YZr2NbFe8 in P-4m2 by r²SCAN+rVV10 → cell volume per atom 14.8 Å³/atom